CoMn3O8 (space group R-3m) by r2SCAN+U => E above hull 117 meV atom⁻¹, density 4.52 g/cm^3
ZrSnS2 (space group P6_3/mmc) by DFT (r2SCAN) => principal EFG component V_zz at the S site 2.96 ×10²¹ V/m², EFG asymmetry parameter η at the S site 0.00, magnitude of C_Q(S) 4.97 MHz, highest NQR transition frequency for S 2.48 MHz
NbPtS2Se2 (space group Pm), freestanding sheet, 1-layer slab by DFT-PBEsol (remark: doubtful) => workfunction 5.1 eV
Y10In3Bi3 (space group P-62m) by DFT (r2SCAN) => nearest-neighbour Y–In distance 3.10 angstrom, nearest-neighbour Y–Bi distance 3.11 angstrom
Cs3Li2InSn3 (space group Pnma) by DFT (r2SCAN) => calculated band-gap energy 0.8 eV
Rb2CoCl4 (space group Pnma) by r2SCAN+U+rVV10 => Rb 4p orbital occupancy per atom 6.0, mean energy of the filled rubidium 4p states measured from the valence band edge -9.05 eV, Co 3d orbital occupancy per atom 7.2, mean energy of the filled cobalt 3d states measured from the valence band edge -2.74 eV, Cl 3p orbital occupancy per atom 5.7, mean energy of the filled chlorine 3p states measured from the valence band edge -1.68 eV
Fe2Al (space group Pnma) by DFT (r2SCAN) => mean Fe Bader volume 14.7 Å3, mean Al Bader volume 7.9 Å3
CsGdSiS4 (space group P2_12_12_1) by r2SCAN+rVV10 and HSE06 (remark: signs depend on the cell's orientation) => piezo constant e14 0.00 C/m², piezo constant e25 0.02 C/m², piezo constant e36 -0.04 C/m²